{"compound": "potassium silver copper telluride K2AgCuTe2", "space_group": "P-6m2", "method": "r²SCAN", "unit cell dimension a [Å]": 4.637, "c-axis length [Å]": 9.810}
{"compound": "La3Ni4Ga2", "space_group": "C2/m", "method": "r²SCAN", "DOS at EF [per eV per atom]": 0.78}
{"compound": "PbPd6Bi", "space_group": "P4/mmm", "method": "rev-vdW-DF2", "ΔEf [eV per atom]": -0.13}
{"compound": "Zr2Ni2AlBi", "space_group": "I-42d", "method": "HSE06 + SOC", "intrinsic carrier concentration at 600 K [cm^-3]": 2.8e+17, "intrinsic carrier concentration at 900 K [cm^-3]": 5.4e+18}
{"compound": "MgCu2Ga", "space_group": "Fm-3m", "method": "HSE", "theoretical band gap [eV]": 0.00}
{"compound": "BiFeO3", "space_group": "R3m", "system": "O 1s core level", "method": "r2SCAN+U", "EB measured from E_VBM [eV]": 527.86}
{"compound": "intermetallic Mg2GdAg", "space_group": "I4/mmm", "method": "vdW-DF2", "near-Fermi-level density of states (DOS, window half-width ≈ 0.4 eV) [states/eV per atom]": 1.821, "maximum atom-resolved spin moment [μB]": 6.843}
{"compound": "Mn4NiAl5", "space_group": "P4/mmm", "system": "+2% biaxial strain in the (100) plane", "method": "r²SCAN", "near-Fermi-level density of states (DOS, window half-width ≈ 0.2 eV) [states/eV per atom]": 0.514, "spin polarization near EF [%]": -21.04, "maximum atom-resolved spin moment [μB]": 2.981, "strain energy per atom [meV/atom]": 8.546, "mean in-plane stress σ∥ (positive = tensile) [GPa]": 4.798}
{"compound": "intermetallic Pt2Mg3", "space_group": "P-3m1", "method": "r²SCAN", "near-Fermi-level density of states (DOS, window half-width ≈ 0.2 eV) [states/eV per atom]": 0.367, "isotropic shear modulus μ (Hill approximation) [GPa]": 41.14, "Young's modulus (Voigt–Reuss–Hill average) [GPa]": 107.8, "second-order elastic constant C11 [GPa]": 145.4, "second-order elastic constant C12 [GPa]": 71.46, "second-order elastic constant C13 [GPa]": 61.15}
{"compound": "intermetallic HfPdAgAl", "space_group": "F-43m", "method": "r2SCAN+SOC", "near-Fermi-level density of states (DOS, window half-width ≈ 0.2 eV) [states/eV per atom]": 0.379, "average Fermi velocity [10⁵ m/s]": 5.347}
{"compound": "cobalt nickel arsenide Co6NiAs4", "space_group": "P-6m2", "method": "r²SCAN", "Curie point Tc [K]": 204, "mean-field critical temperature [K]": 301, "ΘCW [K]": 301, "magnon bandwidth W [meV]": 321}
{"compound": "ZnCuAgSiTe4", "space_group": "I-4", "method": "SCAN+rVV10", "ΔEf [eV per atom]": -0.14}